{"formula": "In7P4As3", "sg": "R3m, #160", "case": "Cd-on-In substitution (site 1 of 7), site fraction 1/21", "xc": "HSE", "remark": "doubtful", "computed largest spacing between adjacent energy levels near the Fermi level [eV]": 0.665}
{"formula": "CaRh2Si2", "sg": "I4/mmm, #139", "xc": "r2SCAN with spin–orbit coupling", "remark": "The undoped crystal's own electrons and holes change the coefficient by 10 μV/K or more up to 10²¹ per cm³ at 300 K, up to 10²¹ at 600 K and up to 10²¹ at 900 K, and the second set's often at heavier doping and lower temperature too. Those values hang on the overlap, and on giving electrons and holes the same relaxation time. HSE06 gives these bands no gap", "Seebeck coefficient at zero doping and T = 300 K [μV K⁻¹]": 0, "Seebeck coefficient at zero doping and T = 600 K [μV K⁻¹]": 0, "Seebeck coefficient at zero doping and T = 900 K [μV K⁻¹]": 0}
{"formula": "WN2", "sg": "P6422", "xc": "r²SCAN", "strongest IR peak position [1/cm]": 708, "maximum IR mode intensity [km/mol]": 13887, "total IR intensity [km/mol]": 22531, "highest infrared-active longitudinal optical mode frequency [1/cm]": 1079}
{"formula": "AuCu/AlN(10-10) contact", "xc": "r2SCAN with HSE06 band edges", "remark": "this method failed its lab check", "n-SBH [eV]": 3.19, "p-SBH [eV]": 2.42}
{"formula": "Na2ZnSiO4", "sg": "Pc, #7", "xc": "derived from AMSET without the carriers' screening of phonons (r2SCAN's bands fitted to HSE06's, with spin-orbit coupling), and from the phonons' Boltzmann equation (r2SCAN)", "ZT_max (p-type, T = 600 K, κph scaled from 300 K)": 0.0276}
{"formula": "Cd2HgZn3S6", "sg": "P3m1, #156", "xc": "GGA-PBEsol", "lowest zone-center optical phonon frequency (negative if imaginary) [1/cm]": 23.84}
{"formula": "Rb2Os3TaO12", "sg": "R-3m, #166", "xc": "r²SCAN", "shortest Os–O distance [angstrom]": 1.90, "shortest Ta–O distance [angstrom]": 1.97, "shortest Rb–O distance [angstrom]": 3.17}
{"formula": "Ba2MgB6O12", "sg": "R-3", "case": "B vacancy", "xc": "HSE", "(3-/2-) CTL above the VBM [eV]": 4.93, "(3-/2-) CTL below the CBM [eV]": 2.26}